According to r2SCAN+rVV10, Tl2PbS2 in P-3m1 has an E_f of -0.51 eV atom⁻¹. According to r2SCAN+rVV10, In2AlAsP2 in P2 has an E_f of -0.47 eV atom⁻¹. At the r²SCAN level, a La3Pt4Ge2(0 1 0) slab in C2/m (4.3 Å slab) shows a work function φ of 3.25 eV. At the r2SCAN+U level, MoP2O7 in P2_1/c shows a m_e* at 8° from a of 44 m0. According to r2SCAN+rVV10, Cu(111) with a Nb2AlC(0001) overlayer has an ideal work of separation of 4.38 J m⁻², a shortest nearest-neighbor distance across the interface of 2.51 Å and a V_CPD of -0.0278 eV. At the r²SCAN level, BaCaGa3 in Cmcm shows an unsigned quadrupole coupling constant (QCC) of Ca of 0.980 MHz and a highest NQR transition frequency for Ca of 0.197 MHz. At the r²SCAN level, amorphous In91Mg9 oxide (remark: a learned potential made the glass) shows a static dielectric constant of 16.397. According to r2SCAN+U, SrCa7Mn5Ti3O22 in P1 has an energy above the ground-state hull of 94 meV per atom and a ρ_calc of 4.22 g/cm3. According to r2SCAN+rVV10, C22H24CoN4O8 in P-1 has a mean atomic volume of 9.2 A^3/atom. At the r²SCAN level, Mg2CuGe2 in C2/m shows an imaginary dielectric function ε_2 (interband only) at 0.5 eV of 18, an imaginary dielectric function ε_2 (interband only) at 0.75 eV of 14, an imaginary dielectric function ε_2 (interband only) at 1 eV of 12, an imaginary dielectric function ε_2 (interband only) at 1.25 eV of 15, an imaginary dielectric function ε_2 (interband only) at 1.5 eV of 18 and an imaginary dielectric function ε_2 (interband only) at 2 eV of 24. At the r2SCAN+rVV10 level, Cs2TiSe3 in C2/m shows a ρ_calc of 4.03 g/cm3 and a cohesive energy E_c of 3.92 eV atom⁻¹. At the r2SCAN+U level, K2Mn3V2O8(CO3) in P63/m (at 300 K) shows a median free path of the heat carriers of 19 nm, a median v_g of heat-carrying phonons of 2.8 km s⁻¹ and a median τ_ph (heat carriers) of 6.0 ps. At the r2SCAN+rVV10 level, C8H14N18 in P21/c shows a 2p orbital population per C atom (occupied states) of 2.7, a band center ε_2p − E_VBM of occupied C states of -5.50 eV, a 1s orbital population per H atom (occupied states) of 0.6, a band center ε_1s − E_VBM of occupied H states of -6.42 eV, a 2p orbital population per N atom (occupied states) of 3.1 and a band center ε_2p − E_VBM of occupied N states of -4.40 eV. At the rMS-RPBEl level, Nb5Ir7 in Pmm2 shows a density of states within about 0.4 eV of the Fermi energy of 0.801 states/eV per atom. At the r2SCAN+rVV10 level, C12H9ClN4O3 in Cc shows a first-neighbor distance r(H–N) of 1.02 Å, a first-neighbor distance r(C–H) of 1.08 Å, a first-neighbor distance r(C–O) of 1.23 Å, a first-neighbor distance r(O–N) of 1.24 Å, a first-neighbor distance r(C–N) of 1.32 Å and a shortest C–C bond length of 1.37 Å. According to HSE, BaIrO5 in P-1 has an ε_∞ of 6.58, a RI of 2.56, an optical birefringence of 0.472, a R (below E_g) of 0.193 and an α_el of 15.0 Å³ per formula unit. At the r²SCAN level, Sr3SeO6 in R-3 shows a conduction-band density-of-states effective mass of 0.65 m0, an effective density of states at the conduction band edge at room temperature of 1.3e+19 cm^-3, a splitting between the lowest and second-lowest conduction bands of 2.25 eV, a m_h* of 4.2 m0, a density-of-states mass m_d* for holes of 11 m0 and a valence-band effective DOS at room temperature of 8.6e+20 cm^-3. According to r²SCAN, Sb on Si's site next to interstitial O in diamond cubic Si in Fd-3m has an association energy for (Sb_Si–O_i)^+1 formed from Sb_Si^+1 + O_i^0 (energy released on pairing) of -0.03 eV. According to r2SCAN+U+rVV10, CsAgV2Cl8 in P-3 has a calculated minimum direct band gap of 2.02 eV. At the r²SCAN level, EuNiSi2 in Cmcm shows an elastic modulus c11 of 168 GPa, an elastic modulus c12 of 64.5 GPa, an elastic modulus c13 of 42.9 GPa, an elastic modulus c22 of 183 GPa, an elastic modulus c23 of 82.7 GPa and an elastic modulus c33 of 214 GPa. According to r²SCAN, Dy2TiO5 in Pnma (absolute temperature 300 K) has a grain-interior phonon thermal conductivity parallel to a at 100 nm grain size of 3.1 W/m·K, a phonon thermal conductivity in the b direction inside one 100 nm grain of 6.2 W/m·K and a κ_L along c in a single 100 nm grain of 3.3 W/m·K. At the r²SCAN level, ScNi2As2 in P4/nmm shows a Sc 3d PDOS at E_F (states/eV/Sc atom) of 0.59, a Ni 3d PDOS at E_F (states/eV/Ni atom) of 0.67, an As 4s PDOS at E_F (states/eV/As atom) of 0.058 and an As 4p PDOS at E_F (states/eV/As atom) of 0.33. According to HSE, Pt5PbP in P4/mmm (biaxially strained by +2.4% in the (110) plane) has a calculated bandgap of 0.00 eV. According to r²SCAN, ScZnIn in P6_3mc has a bulk modulus of 78 GPa. According to r²SCAN, Ce2AcUS8 in Pmmm has an energy above the ground-state hull of 76 meV per atom, a cohesive energy E_c of 5.36 eV atom⁻¹, a ρ_calc of 5.69 g/cm3 and a formation energy per atom including spin-orbit coupling of -1.982 eV atom⁻¹. At the r2SCAN+rVV10 level, the (100) surface of MnGeS4 in C2/m (ending in 2 S over MnGe) shows a m_loc of the uppermost Mn sites of 2.97 μB. According to r2SCAN+rVV10, Ba2PdZn in R3m has an E_f of -0.43 eV atom⁻¹. According to r2SCAN+rVV10, MnAl2Te4 in I-42m (absolute temperature 300 K) has a lattice thermal conductivity of 6.4 W/m·K, a lattice contribution to thermal conductivity in the isotopically pure limit of 6.6 W/m·K, a lattice thermal conductivity κ_L for 100 nm grains of 3.8 W/m·K, a lattice component of thermal diffusivity of 5.2 mm²/s, an isochoric heat capacity per unit volume of 1.24 MJ/(m³ K) and an anharmonic phonon linewidth as a percentage of phonon frequency (weighted by heat capacity) of 0.71. According to r2SCAN+U, InCrF6 in R-3 has a calculated bandgap of 3.53 eV. According to HSE06 with spin–orbit coupling, holes in In6MoO12 in R-3 (remark: The holes are so heavy that they may hop rather than move in bands, which the calculation assumes) has a maximum PF/τ at room temperature of 13 ×10¹⁰ W/(m K² s), a maximum PF/τ at 600 K of 17 ×10¹⁰ W/(m K² s) and a maximum PF/τ at 900 K of 19 ×10¹⁰ W/(m K² s). According to GGA-PBEsol, a Nb2MoCo(1 1 0) slab in P4/mmm (4.5 Å slab) has an average nearest-neighbor distance of 2.456 Å, a vertical distance between the film's topmost and bottommost nuclei of 2.143 Å and a minimum distance between any two atoms of 2.415 Å. According to r²SCAN, Nb3Zn3C in Fd-3m has a bulk modulus of 175 GPa.